Ta4CoAs (P4/mcc) | phonons alone in r²SCAN, at 300 K | mean free path of electrons at 300 K in r2SCAN: 4.4 nm
Fe3Al13 (R3c) | phonons alone in r²SCAN, at 300 K | mean free path of electrons at 300 K in r2SCAN: 2.2 nm